Calculated properties

Task: estimate the r2SCAN result for Mo2CrPtN (P4/mmm).
Answer: net moment 0.00 μB/formula unit

Q: What does r2SCAN+rVV10 give for Cs5CrP2H2 (P42/m)?
A: The net moment is 3.0 μB/formula unit.

Task: estimate the r2SCAN result for antiperovskite Y3TlC (Pm-3m).
Answer: net moment 0.00 μB/formula unit

Task: estimate the HSE06 result for BaSrLaRuO6 (R3) (remark: not the ground state).
Answer: net moment 3.0 μB/formula unit

Q: What does revTPSS give for Mg3Zn5Hf4O16 (P2)?
A: The net moment is 0.00 μB/formula unit.

Task: estimate the r2SCAN+U result for Rb2MnTeO6 (P-3m1).
Answer: net moment 0.00 μB/formula unit

Q: What does PBE give for Co3Ni11As4P3 (P-6)?
A: The net moment is 0.00 μB/formula unit.

Q: What does PBEsol give for Li2NbOsO6 (R-3) (remark: other calculations of this phase find no net moment)?
A: The net moment is 1.83 μB/formula unit.

Q: What does r2SCAN+U give for Ra2U2O7 (Cmcm)?
A: The net moment is 0.00 μB/formula unit.

Task: estimate the PBEsol+SOC result for TiAuCl6 (P-1).
Answer: net moment 0.47 μB/formula unit

Q: What does r2SCAN give for Gd2Au2Sn (P4/mbm)?
A: The net moment is 0.00 μB/formula unit.

Q: What does r2SCAN give for YFe3Si2 (P6/mmm)?
A: The net moment is 0.00 μB/formula unit.

Q: What does r2SCAN give for Ti2ReB2 (P4/mbm)?
A: The net moment is 0.00 μB/formula unit.

Task: estimate the LDA+U result for CrGa2S4 (P-3m1) (remark: another spin order may be lower).
Answer: net moment 3.90 μB/formula unit

Q: What does optB86b-vdW give for MoF5 (C2/m)?
A: The net moment is 0.00 μB/formula unit.

Task: estimate the HSEsol result for CsNaTe (P4/nmm).
Answer: net moment 0.00 μB/formula unit